DFT results

We ran r²SCAN+rVV10 on Ca₂NiSr in Cmcm and found that its dNN(Ca–Ni) is 2.96 Å and its dNN(Sr–Ni) is 3.03 Å. We ran r²SCAN on Ca₂Ga₂SrZn₂ in R-3m and found that its Vzz(Sr) is -2.15 ×10²¹ V/m², its ηQ(Sr) is 0.00, its size of the Sr NMR quadrupolar coupling CQ is 15.8 MHz, its highest nuclear quadrupole resonance frequency of strontium is 2.64 MHz, its Vzz(Ca) is 2.10 ×10²¹ V/m² and its ηQ(Ca) is 0.00. When Sr3Ge2B6O16 in P-1 is calculated with r²SCAN, the heat of formation is -2.69 eV per atom. We ran HSE06 + spin-orbit coupling on the Si₀.₇₁₈₇₅Ge₀.₂₈₁₂₅/Si heterojunction (substrate: Si(110)) and found that its CBM of the second layer relative to the first layer is -0.061 eV, its VBM of the first layer relative to the second layer is 0.308 eV, its calculated band gap of the first layer is 0.876 eV and its calculated band gap of the second layer is 1.123 eV. We ran r²SCAN on B₁₀CrLa₂ in Pbam and found that its elastic constant C11 is 348 GPa, its elastic constant C12 is 124 GPa, its elastic constant C13 is 46.4 GPa, its elastic constant C22 is 349 GPa, its elastic constant C23 is 46.5 GPa and its elastic constant C33 is 449 GPa. We ran r²SCAN+rVV10 with HSE06 band edges on hexagonal InGaO₃(11-20) on top of monoclinic Al₂O₃(100) and found that its VBM of the film relative to the substrate is -0.26 eV and its CBM of the film relative to the substrate is -3.60 eV. When Te₆Zr₅ in P-3m1 is calculated with r²SCAN+rVV10, the vibrational Helmholtz energy A_vib at 50 K is 24 meV/atom, the vibrational Helmholtz energy A_vib at 100 K is 19 meV/atom, the vibrational Helmholtz energy A_vib at 200 K is -5 meV/atom, the vibrational Helmholtz energy A_vib at 298 K is -40 meV/atom, the vibrational Helmholtz energy A_vib at 600 K is -191 meV/atom and the vibrational Helmholtz energy A_vib at 1000 K is -451 meV/atom. We ran r²SCAN+rVV10 on Ag₂AsMnSe₄ in I-4 and found that its occupation n_4p per As atom is 2.7, its occupation n_4p per Se atom is 4.7 and its mean energy of the filled selenium 4p states measured from the Fermi level is -3.26 eV. We ran r²SCAN with HSE06 band edges on a vacant S site in S₃TaTl in Pnma (4c site (0.25, 0.25, 0.79)) (remark: further charges may be stable) and found that its double donor level (2+/+) below Ec is 0.02 eV and its donor ionization energy (+/0) is 0.00 eV. When Cu₂FeGa in P4/mmm is calculated with r²SCAN, the intraband plasma frequency is 4.04 eV, the Fermi velocity vF (rms) is 3.89 ×10⁵ m/s, the ρλ is 14.2 ×10⁻¹⁶ Ω m², the lowest free-carrier plasma energy is 2.13 eV, the max. plasma freq. is 4.72 eV and the resistivity–mean free path product along the best axis is 11.3 ×10⁻¹⁶ Ω m². When ilmenite zinc metastannate (+2.4% [0001] uniaxial strain) is calculated with r²SCAN, the frequency of the lowest Γ-point optical mode (negative values denote imaginary frequencies) is 111.8 cm-1. We ran r²SCAN on AgHgPSe₄ in Pc and found that its static εr is 14.4.